First-principles data

r2SCAN meta-GGA gives SrMgNiH<sub>4</sub> (space group P2<sub>1</sub>3, No. 198) an average Sr Bader charge of 1.48 e, an average Mg Bader charge of 1.61 e, an average Ni Bader charge of -0.54 e and an average H Bader charge of -0.64 e.